r2SCAN meta-GGA predicts that trigonal Ta3ReTc2 (P-3m1) has an electrical resistivity of a square nanowire 8 nm wide at 300 K (r2SCAN) of 22.7 μΩ cm.
r2SCAN meta-GGA gives tetragonal MoGeSi (I4mm) an electrical resistivity of a square nanowire 8 nm wide at 300 K (r2SCAN) of 31.9 μΩ cm.
r2SCAN meta-GGA gives rhombohedral Ni3CdInS2 (R-3m) an electrical resistivity of a square nanowire 8 nm wide at 300 K (r2SCAN) of 26.4 μΩ cm.
r2SCAN meta-GGA gives cubic Ta2TcMn (Fm-3m) an electrical resistivity of a square nanowire 8 nm wide at 300 K (r2SCAN) of 24.9 μΩ cm.
r2SCAN meta-GGA gives tetragonal LiBaAuBiP (P4/nmm) an electrical resistivity of a square nanowire 8 nm wide at 300 K (r2SCAN) of 53.2 μΩ cm.
r2SCAN meta-GGA gives rhombohedral NaCu2Si (R-3m) an electrical resistivity of a square nanowire 8 nm wide at 300 K (r2SCAN) of 15.4 μΩ cm.
r2SCAN meta-GGA predicts that orthorhombic TiSi (Cmcm) has an electrical resistivity of a square nanowire 8 nm wide at 300 K (r2SCAN) of 37.2 μΩ cm and a phonon-limited resistivity–density product at 300 K of 72.8 μΩ cm g/cm³.
r2SCAN meta-GGA predicts that TiAl3-type TaNi3 has an electrical resistivity of a square nanowire 8 nm wide at 300 K (r2SCAN) of 19.6 μΩ cm.
r2SCAN meta-GGA predicts that cubic Na3Ir4As4 (I-43m) has an electrical resistivity of a square nanowire 8 nm wide at 300 K (r2SCAN) of 80.7 μΩ cm.
r2SCAN meta-GGA predicts that orthorhombic Ra3Al2Si2 (Immm) has an electrical resistivity of a square nanowire 8 nm wide at 300 K (r2SCAN) of 63.1 μΩ cm.